1. CaGe (space group Cmcm): r²SCAN elastic stiffness constant C44 34.2 GPa, elastic stiffness constant C55 39.4 GPa, elastic stiffness constant C66 35.8 GPa
2. YAg₅ (space group P4/mmm), fixed Mg₅Y cell: HSE06 calculated E_gap 0.00 eV
3. PtCu₂F₆ (space group C2/c): r2SCAN+rVV10 elastic stiffness constant C11 63.8 GPa, elastic stiffness constant C12 47.6 GPa, elastic stiffness constant C13 38.5 GPa, elastic stiffness constant C22 135 GPa, elastic stiffness constant C23 53.7 GPa, elastic stiffness constant C33 135 GPa
4. SnMnO₄ (space group I4₁md): r2SCAN+U largest atomic magnetic moment 2.62 Bohr magnetons, magnetization 0.00 T, min(E_non-FM) − EFM -7 meV per magnetic atom
5. Al₂NiCo₂ (space group I4mm), double counting: fixed, bands: pbesol, kelvin: 600: PBEsol+DMFT at 600 K with a fixed double counting, paramagnetic charge gap of the paramagnetic DMFT solution 0.0 eV, effective mass enhancement from dynamical mean-field theory 1.79, Sommerfeld coefficient γ per formula unit from DMFT 24.4 mJ/(mol K²), largest long-lived local moment of the paramagnet along a single axis from dynamical mean-field theory 0.53 Bohr magnetons, highest DMFT-calculated instantaneous local moment along the quantization axis 1.45 Bohr magnetons
6. GaS (space group P6̄m2): r2SCAN+rVV10 mean Ga on-site force constant 172 N/m, mean S on-site force constant 152 N/m
7. InNaGeSe₄ (space group I4̄): r2SCAN+rVV10 distance between the nearest germanium and selenium atoms 2.36 Å, distance between the nearest indium and selenium atoms 2.61 Å, distance between the nearest sodium and selenium atoms 2.94 Å
8. Cu₂SrSi (space group Cmcm): r²SCAN Drude plasma energy ħΩ_p 5.05 eV, root-mean-square Fermi velocity 6.44 ×10⁵ m/s, λ × ρ0 13.1 ×10⁻¹⁶ Ω m², lowest plasma frequency ωp 4.45 eV, largest intraband plasma frequency 5.37 eV, ρλ product along the best axis 11.3 ×10⁻¹⁶ Ω m²
9. SnInSr (space group P6̄m2): r²SCAN Sr 4d PDOS at EF (states/eV/Sr atom) 0.46, In 5s PDOS at EF (states/eV/In atom) 0.086, In 5p PDOS at EF (states/eV/In atom) 0.28, Sn 5s PDOS at EF (states/eV/Sn atom) 0.070, Sn 5p PDOS at EF (states/eV/Sn atom) 0.22
10. C₂H₈MgN₂O₄S₂ (space group P2₁/c), at 8 GPa: r2SCAN+D3(BJ) calculated lowest direct bandgap 4.123 eV
11. PdIr2F9 (space group P321): r²SCAN K/μ 1.56, longitudinal wave velocity 3.18 km s⁻¹, transverse sound velocity 1.87 km s⁻¹, Debye velocity 2.07 km s⁻¹, Debye temperature 258 K, minimum phonon thermal conductivity 0.67 W m-1 K-1
12. Sr2Ti2As2OF2 (space group I4/mmm), (103) surface: r²SCAN surface energy σ 0.89 J/m^2
13. chalcopyrite AlCuTe₂: r2SCAN+rVV10 magnitude of e²qQ/h at the Al site 0.079 MHz, maximum aluminum nuclear quadrupole resonance (NQR) frequency 0.024 MHz, principal EFG component Vzz at the Te site -18.8 ×10²¹ V/m², η of the EFG at Te 0.77
14. 2H-CuYO₂ (space group P6₃/mmc), biaxial ε∥ = +1.6%, (101̄0) plane: PBEsol calculated lowest direct bandgap 2.592 eV
15. Pd₄HfSc₃ (space group R3̄m): r²SCAN product of resistivity and electron mean free path along the least favourable axis 12.3 ×10⁻¹⁶ Ω m²
16. MnPbO₃ (space group R3m): r2SCAN+U formation energy from the elements -1.52 eV/atom
17. SmTeI (space group Pmmn): r2SCAN+rVV10 in-plane electron effective mass 0.70 m0, m*_DOS (electrons) 1.7 m0, effective density of states at the conduction band edge at 300 K 5.4e+19 cm^-3, ΔE to next CB 0.00 eV, hole effective mass mp* 0.59 m0, in-plane hole mass 0.40 m0
18. AuCuPdSn (space group Ama2): TM density of states within about 0.2 eV of the Fermi energy 0.377 states/eV per atom
19. RuSi0.5Hf0.5 (space group Pm-3m), random alloy: r²SCAN formation energy from the elements -0.75 eV/atom
20. alpha-SnO, potassium dopant on a tin site: HSE06 total magnetic moment in charge state -1 0 Bohr magnetons
21. AgLi₂PS₄ (space group I4̄2m): optPBE-vdW hole effective mass (harmonic mean over directions) 1.089 m0
22. PdScB (space group Cmmm): r²SCAN ρ_calc 6.76 g/cm³, formation energy with respect to competing phases 72 meV per atom, cohesive energy of the solid 5.61 eV/atom, electronic DOS g(EF) 0.28 per eV per atom
23. SnMnAg₂Te₄ (space group I4̄2m): r2SCAN+rVV10 net magnetic moment μ 0.00 μB per atom
24. Mo₂LaSrO₈ (space group I4̄), at a temperature of 600 K: r2SCAN+U third- to second-order force ratio F3/F2 in percent at classical thermal displacements 22, four-phonon share of heat-carrying phonon scattering in per cent 8, percentage of lattice thermal conductivity from wave-like tunnelling 27